HfIn4Sc3 (space group I4/mmm) was studied in PBEsol, where its conventional cell volume (Z = 2) equals 341.0 Å³. K2SBr5Cl (space group I4mm) was studied in WC, where its volume of the unit cell (Z = 2) equals 517.6 Å³. InSbCl6 (space group P3) was studied in r²SCAN+rVV10, where its unit-cell volume equals 224.5 Å³ and its number of formula units Z equals 1. Within PBEsol, MoP (molybdenum phosphide) (space group Pnma) is found to have a unit cell volume of 113.2 Å³, a number of formula units Z of 4 and a volume per atom of 14.16 Å³.